First-principles data

SrLaGa4(10-10) slab (P6/mmm, no. 191), half a plane of SrLa termination above 2 Ga by DFT-r2SCAN → outer atoms move out from slab middle (Sr) -0.17 Å, outer atoms move out from slab middle (La) -0.18 Å
Zn2Sc2O5(11-20) slab (R3m, no. 160), Zn2Sc2O5 termination above Zn2Sc2O5 by DFT-r2SCAN → outer atoms move out from slab middle (Zn) -0.38 Å
bowieite (rhodium(III) sulfide), (100) surface plane, S termination above Rh by DFT-r2SCAN → outer atoms move out from slab middle (S) -0.01 Å
Ba5Ti2N6(001) slab (P-1, no. 2), Ba termination above Ba and BaN by DFT-r2SCAN (remark: The ionisation energy lies outside the usual range, so it may be wrong) → outer atoms move out from slab middle (Ba) -0.18 Å
Y2Cu(SO4)2(TeO3)2(001) slab (P-1, no. 2), Y termination above O by DFT-r2SCAN → outer atoms move out from slab middle (Y) -0.49 Å
La5AuSe4(011) slab (Immm, no. 71), half a plane of Au termination above La by r²SCAN+rVV10 → outer atoms move out from slab middle (Au) -0.04 Å
ZnBe3Se4(100) slab (P-43m, no. 215), half a plane of Be termination above 2 Se by DFT-r2SCAN → outer atoms move out from slab middle (Be) -1.14 Å
berthierite (FeSb2S4), (001) surface plane, S termination above S and Fe by DFT-r2SCAN → outer atoms move out from slab middle (S) 0.06 Å